First-principles data

crystal & symmetry & functional & result \\
\hline
PtCaSi$_2$ & No. 63 & r²SCAN & R(450 nm) 37 %; R(550 nm) 36 %; R(633 nm) 42 %; R(650 nm) 46 % \\
AgMg2WO6 & P1 & r²SCAN & main component V$_{zz}$ of the EFG tensor at Ag -11.4 ×10²¹ V/m²; electric field gradient asymmetry η at the silver nucleus 0.42; main component V$_{zz}$ of the EFG tensor at W -19.0 ×10²¹ V/m²; electric field gradient asymmetry η at the tungsten nucleus 0.45 \\